Within r2SCAN, Fe4NiRh3 [I4/mmm] (remark: metallic, and in good metals electrons carry most of the heat) is found to have a B/G ratio of 3.12, a v_l of 5.57 km/s, a transverse sound velocity of 2.64 km/s, an average acoustic velocity of 2.97 km/s, a θ_D of 376 K and a glass limit of κ_lat of 1.1 W/(m K).

Within r2SCAN, double perovskite Ba2ZnReO6 is found to have a B/G ratio of 2.67, a v_l of 5.30 km/s, a transverse sound velocity of 2.65 km/s, an average acoustic velocity of 2.97 km/s, a θ_D of 373 K and a glass limit of κ_lat of 1.1 W/(m K).

Within r2SCAN, tetragonal Hg1 Ti1 [No. 123] (remark: metallic, and in good metals electrons carry most of the heat) is found to have a B/G ratio of 2.17, a v_l of 4.06 km/s, a transverse sound velocity of 2.17 km/s, an average acoustic velocity of 2.43 km/s, a θ_D of 273 K and a glass limit of κ_lat of 0.67 W/(m K).

Within r2SCAN+rVV10, orthorhombic Bi1 P1 Sr2 Zn1 [No. 36] is found to have a B/G ratio of 1.67, a v_l of 3.69 km/s, a transverse sound velocity of 2.13 km/s, an average acoustic velocity of 2.36 km/s, a θ_D of 230 K and a glass limit of κ_lat of 0.47 W/(m K).

Within r2SCAN, trigonal Al2 La1 Pd1 Pt2 [No. 164] (remark: metallic, and in good metals electrons carry most of the heat) is found to have a B/G ratio of 3.00, a v_l of 4.20 km/s, a transverse sound velocity of 2.02 km/s, an average acoustic velocity of 2.27 km/s, a θ_D of 254 K and a glass limit of κ_lat of 0.65 W/(m K).

TiTaCrIr [F-43m] was studied in r2SCAN (remark: metallic, and in good metals electrons carry most of the heat), where its B/G ratio equals 2.25, its v_l equals 5.42 km/s, its transverse sound velocity equals 2.86 km/s, its average acoustic velocity equals 3.20 km/s, its θ_D equals 388 K and its glass limit of κ_lat equals 1.0 W/(m K).

trigonal Si7 Ti10 [No. 162] was studied in r2SCAN (remark: metallic, and in good metals electrons carry most of the heat), where its B/G ratio equals 1.51, its v_l equals 7.99 km/s, its transverse sound velocity equals 4.74 km/s, its average acoustic velocity equals 5.25 km/s, its θ_D equals 632 K and its glass limit of κ_lat equals 1.6 W/(m K).

TlAlS2 [C2/c] was studied in r2SCAN+rVV10, where its B/G ratio equals 3.25, its v_l equals 3.36 km/s, its transverse sound velocity equals 1.57 km/s, its average acoustic velocity equals 1.76 km/s, its θ_D equals 181 K and its glass limit of κ_lat equals 0.43 W/(m K).

Within r2SCAN, tetragonal Ba1 Ga2 In1 Ru1 [No. 123] (remark: metallic, and in good metals electrons carry most of the heat) is found to have a B/G ratio of 1.85, a v_l of 4.40 km/s, a transverse sound velocity of 2.46 km/s, an average acoustic velocity of 2.74 km/s, a θ_D of 282 K and a glass limit of κ_lat of 0.62 W/(m K).

Ba2GeO4 [P21/c] was studied in r2SCAN, where its B/G ratio equals 2.07, its v_l equals 4.47 km/s, its transverse sound velocity equals 2.42 km/s, its average acoustic velocity equals 2.70 km/s, its θ_D equals 313 K and its glass limit of κ_lat equals 0.78 W/(m K).

Within r2SCAN, hexagonal Mg6 Rh1 Sn2 [No. 189] (remark: metallic, and in good metals electrons carry most of the heat) is found to have a B/G ratio of 2.23, a v_l of 4.50 km/s, a transverse sound velocity of 2.39 km/s, an average acoustic velocity of 2.67 km/s, a θ_D of 288 K and a glass limit of κ_lat of 0.68 W/(m K).

Within r2SCAN+U, tetragonal F6 Li1 Mn1 V1 [No. 102] is found to have a B/G ratio of 2.66, a v_l of 5.62 km/s, a transverse sound velocity of 2.81 km/s, an average acoustic velocity of 3.16 km/s, a θ_D of 415 K and a glass limit of κ_lat of 1.2 W/(m K).

monoclinic C8H8OS2 [No. 4] was studied in r2SCAN+rVV10, where its B/G ratio equals 1.94, its v_l equals 3.68 km/s, its transverse sound velocity equals 2.03 km/s, its average acoustic velocity equals 2.26 km/s, its θ_D equals 311 K and its glass limit of κ_lat equals 0.92 W/(m K).

Within r2SCAN, tetragonal Al3 Cu1 Mn2 [No. 123] (remark: metallic, and in good metals electrons carry most of the heat) is found to have a B/G ratio of 1.50, a v_l of 6.33 km/s, a transverse sound velocity of 3.76 km/s, an average acoustic velocity of 4.16 km/s, a θ_D of 521 K and a glass limit of κ_lat of 1.4 W/(m K).

Within r2SCAN+rVV10, cubic Cl6 Pb1 Rb2 [No. 225] is found to have a B/G ratio of 1.95, a v_l of 2.83 km/s, a transverse sound velocity of 1.56 km/s, an average acoustic velocity of 1.74 km/s, a θ_D of 169 K and a glass limit of κ_lat of 0.35 W/(m K).

Within r2SCAN+rVV10, orthorhombic Si2 Te2 Y5 [No. 64] (remark: metallic, and in good metals electrons carry most of the heat) is found to have a B/G ratio of 1.64, a v_l of 4.61 km/s, a transverse sound velocity of 2.67 km/s, an average acoustic velocity of 2.97 km/s, a θ_D of 300 K and a glass limit of κ_lat of 0.64 W/(m K).

Within r2SCAN+U, triclinic Cr3 O24 P6 Ti1 [No. 1] is found to have a B/G ratio of 1.32, a v_l of 6.28 km/s, a transverse sound velocity of 3.85 km/s, an average acoustic velocity of 4.25 km/s, a θ_D of 546 K and a glass limit of κ_lat of 1.4 W/(m K).

AgAuF4 [I4/mcm] was studied in r2SCAN, where its B/G ratio equals 3.37, its v_l equals 3.19 km/s, its transverse sound velocity equals 1.47 km/s, its average acoustic velocity equals 1.66 km/s, its θ_D equals 201 K and its glass limit of κ_lat equals 0.57 W/(m K).

tetragonal Ga4 Mg1 Sc5 [No. 123] was studied in r2SCAN (remark: metallic, and in good metals electrons carry most of the heat), where its B/G ratio equals 1.98, its v_l equals 5.24 km/s, its transverse sound velocity equals 2.88 km/s, its average acoustic velocity equals 3.21 km/s, its θ_D equals 355 K and its glass limit of κ_lat equals 0.85 W/(m K).

orthorhombic Gd1 Pd2 Si1 [No. 62] was studied in r2SCAN (remark: metallic, and in good metals electrons carry most of the heat), where its B/G ratio equals 2.79, its v_l equals 4.58 km/s, its transverse sound velocity equals 2.25 km/s, its average acoustic velocity equals 2.53 km/s, its θ_D equals 288 K and its glass limit of κ_lat equals 0.74 W/(m K).

Within r2SCAN, tetragonal Au1 Y2 Zn1 [No. 123] (remark: metallic, and in good metals electrons carry most of the heat) is found to have a B/G ratio of 1.95, a v_l of 4.05 km/s, a transverse sound velocity of 2.23 km/s, an average acoustic velocity of 2.49 km/s, a θ_D of 261 K and a glass limit of κ_lat of 0.59 W/(m K).

Within r2SCAN, tetragonal Lu1 Ni2 Si2 [No. 139] (remark: metallic, and in good metals electrons carry most of the heat) is found to have a B/G ratio of 2.03, a v_l of 5.58 km/s, a transverse sound velocity of 3.04 km/s, an average acoustic velocity of 3.39 km/s, a θ_D of 416 K and a glass limit of κ_lat of 1.1 W/(m K).

Within r2SCAN+rVV10, trigonal C2 F3 Sc4 [No. 164] (remark: metallic, and in good metals electrons carry most of the heat) is found to have a B/G ratio of 1.66, a v_l of 6.02 km/s, a transverse sound velocity of 3.48 km/s, an average acoustic velocity of 3.87 km/s, a θ_D of 491 K and a glass limit of κ_lat of 1.3 W/(m K).

Within r2SCAN, orthorhombic Hf1 In1 Mg1 Zn1 [No. 47] (remark: metallic, and in good metals electrons carry most of the heat) is found to have a B/G ratio of 1.50, a v_l of 4.46 km/s, a transverse sound velocity of 2.65 km/s, an average acoustic velocity of 2.93 km/s, a θ_D of 326 K and a glass limit of κ_lat of 0.76 W/(m K).

Within r2SCAN, tetragonal Nb14 Rh1 Ta1 [No. 123] (remark: metallic, and in good metals electrons carry most of the heat) is found to have a B/G ratio of 3.80, a v_l of 5.18 km/s, a transverse sound velocity of 2.29 km/s, an average acoustic velocity of 2.58 km/s, a θ_D of 295 K and a glass limit of κ_lat of 0.80 W/(m K).

Within r2SCAN, cubic Au1 Cu1 Ti1 Zn1 [No. 216] (remark: metallic, and in good metals electrons carry most of the heat) is found to have a B/G ratio of 5.29, a v_l of 4.19 km/s, a transverse sound velocity of 1.63 km/s, an average acoustic velocity of 1.85 km/s, a θ_D of 225 K and a glass limit of κ_lat of 0.69 W/(m K).

Within r2SCAN, tetragonal Al2 Co2 Fe1 Hf2 Ir1 [No. 115] (remark: metallic, and in good metals electrons carry most of the heat) is found to have a B/G ratio of 1.78, a v_l of 5.14 km/s, a transverse sound velocity of 2.91 km/s, an average acoustic velocity of 3.24 km/s, a θ_D of 398 K and a glass limit of κ_lat of 1.0 W/(m K).

orthorhombic Bi1 In1 Mg1 [No. 62] was studied in r2SCAN+rVV10 (remark: metallic, and in good metals electrons carry most of the heat), where its B/G ratio equals 4.48, its v_l equals 2.65 km/s, its transverse sound velocity equals 1.10 km/s, its average acoustic velocity equals 1.24 km/s, its θ_D equals 122 K and its glass limit of κ_lat equals 0.29 W/(m K).

tetragonal Gd1 Ir1 Si3 [No. 107] was studied in r2SCAN (remark: metallic, and in good metals electrons carry most of the heat), where its B/G ratio equals 2.02, its v_l equals 5.21 km/s, its transverse sound velocity equals 2.85 km/s, its average acoustic velocity equals 3.17 km/s, its θ_D equals 366 K and its glass limit of κ_lat equals 0.91 W/(m K).

Within r2SCAN, Y2Ni4RhGa3 [P-4m2] (remark: metallic, and in good metals electrons carry most of the heat) is found to have a B/G ratio of 3.44, a v_l of 4.87 km/s, a transverse sound velocity of 2.23 km/s, an average acoustic velocity of 2.52 km/s, a θ_D of 299 K and a glass limit of κ_lat of 0.83 W/(m K).

gamma-NaAsSe2 [No. 7] was studied in r2SCAN+rVV10, where its B/G ratio equals 2.16, its v_l equals 2.87 km/s, its transverse sound velocity equals 1.54 km/s, its average acoustic velocity equals 1.72 km/s, its θ_D equals 174 K and its glass limit of κ_lat equals 0.38 W/(m K).

monoclinic Ga1 Mg1 Sr1 [No. 12] was studied in r2SCAN (remark: metallic, and in good metals electrons carry most of the heat), where its B/G ratio equals 1.61, its v_l equals 4.00 km/s, its transverse sound velocity equals 2.33 km/s, its average acoustic velocity equals 2.59 km/s, its θ_D equals 254 K and its glass limit of κ_lat equals 0.52 W/(m K).